{"formula": "Ba2O6SrW", "sg": "R-3, #148", "xc": "r2SCAN+rVV10", "conventional cell volume (hexagonal axes) [Å³]": 470.4, "number of atoms in the cell": 30, "volume per atom [Å³]": 15.68}
{"formula": "mercuric telluride (HgTe)", "sg": "F-43m, #216", "xc": "DFT-PBEsol", "conventional cell volume (8 atoms) [Å³]": 276.8}
{"formula": "hafnium(IV) nitride (Hf3N4)", "sg": "C2/m, #12", "xc": "DFT (r2SCAN)", "conventional cell volume (Z = 4) [Å³]": 333.8}
{"formula": "Sc2Se2Te", "sg": "Immm, #71", "xc": "SevenNet-0 (machine-learned potential)", "conventional cell volume (Z = 2) [Å³]": 273.5}
{"formula": "potassium zirconate (K2ZrO3)", "sg": "Pnma, #62", "xc": "DFT (r2SCAN)", "conventional cell volume (Z = 4) [Å³]": 427.4, "volume per atom [Å³]": 17.81}
{"formula": "VSe", "sg": "Cmcm", "xc": "DFT-PBEsol", "conventional cell volume (8 atoms) [Å³]": 133.2}
{"formula": "HfSiTa", "sg": "Fmmm, #69", "xc": "DFT (r2SCAN)", "conventional cell volume (Z = 8) [Å³]": 409.4}
{"formula": "Co12Fe2La2Zn3", "sg": "Cm, #8", "xc": "DFT (r2SCAN)", "conventional cell volume [Å³]": 524.8, "number of atoms in the cell": 38}